Calculated properties

We ran r²SCAN on B7C10N3 (P-4m2) and found that its unit cell volume is 122.0 Å³, its number of formula units Z is 1 and its volume per atom is 6.100 Å³. When HfSeTe (#156) is calculated with rev-vdW-DF2, the unit cell volume is 84.21 Å³, the number of formula units Z is 1 and the volume per atom is 28.07 Å³.